{"compound": "rhombohedral VNaO3", "space_group": "R3m", "method": "DFT-r2SCAN", "cell volume (hexagonal axes) [Å³]": 162.9, "number of formula units Z": 3}